Simulation summary

Task: estimate the r2SCAN result for the (2-1-13) face of rhombohedral AlO3V (space group R-3).
Answer: surface energy 1.71 J/m2